crystal, symmetry, method, result
trigonal Al1 Ga1 Ge2 S6, #149, r2SCAN+D3(BJ), unit cell volume 202.5 Å³; number of atoms in the cell 10
monoclinic Mg1 O1 Sc4, #15, r2SCAN, unit cell volume (24 atoms) 477.6 Å³
monoclinic CaBr₂·2H₂O, #12, r2SCAN+D3, unit cell volume 297.2 Å³; number of atoms in the cell 18; volume per atom 16.51 Å³
monoclinic Fe1 La1 Zn1, #6, PBE, unit cell volume (24 atoms) 487.2 Å³; volume per atom 20.30 Å³
RbBr3, P-1, LDA, unit cell volume (Z = 2) 292.7 Å³
orthorhombic Ba1 Lu2 O6 Th1, #26, HSE06, unit cell volume 299.8 Å³; number of atoms in the cell 20; volume per atom 14.99 Å³
tetragonal Cd1 Mg3 Te16 Zn12, #119, HSEsol, unit cell volume 1870 Å³; number of formula units Z 2
monoclinic Al1 As1 In4 N2 Sb2, #8, PBEsol, unit cell volume 457.8 Å³; number of formula units Z 2